compound	space group	method	result
tetragonal Ba2 Sr1 Zn3	P4/mmm, No. 123	DFT-r2SCAN	unit cell volume (6 atoms) 193.1 Å³
cubic Ce1 Gd1 Ni4	F-43m, No. 216	DFT-r2SCAN	unit cell volume (Z = 4) 365.0 Å³
trigonal Cd3 Hg1 S1 Te3	P3m1, No. 156	Stillinger-Weber (force field)	unit cell volume (8 atoms) 251.5 Å³
Gd2S3-type Y2O3	Pnma, No. 62	r2SCAN+rVV10	unit cell volume 253.5 Å³; number of formula units Z 4; volume per atom 12.67 Å³
rhombohedral Al1 Br6 Ti1	R-3, No. 148	GAM	unit cell volume (hexagonal axes, Z = 3) 669.7 Å³
HfZr2Nb2N5	R3m	MACE-MPA-0 (machine-learned potential)	unit cell volume (hexagonal axes) 348.6 Å³; number of formula units Z 3
Tl3PS4	P-1	r2SCAN+rVV10	unit cell volume (16 atoms) 411.8 Å³
trigonal Bi1 Mg3 Sb1	P3m1, No. 156	DFT-r2SCAN	unit cell volume (Z = 1) 134.6 Å³